DFT results

ZnBeSe₂ in #122, Zn-on-Se antisite (Zn_Se) by r2SCAN with HSE06 band edges → trap level E_t − E_v (-1/-2) 3.19 eV, trap depth E_c − E_t (-1/-2) 0.42 eV
Ag2HgGeSe3S in Cm, Se vacancy, site 2a at 0.68 0 0.22 by r2SCAN+rVV10 with HSE06 band edges (remark: further charges may be stable) → trap level E_t − E_v (+2/0) 0.30 eV, trap depth E_c − E_t (+2/0) 0.53 eV